Calculated properties

Within r2SCAN, orthorhombic NaLiMoO4 (sodium lithium molybdenum oxide) in Cmcm is found to have a unit cell volume (28 atoms) of 374.1 Å³ and a volume per atom of 13.36 Å³.